| Formula | Symmetry | Functional | Remark | Total magnetization per formula unit [μB] |
|---|---|---|---|---|
| Mn2CoIrSi2 | Pmc21 | r2SCAN+rVV10 | another spin order may be lower | 7.33 |
| HfEr2S5 | C2/m, No. 12 | r2SCAN | 4f moments left out | 0.00 |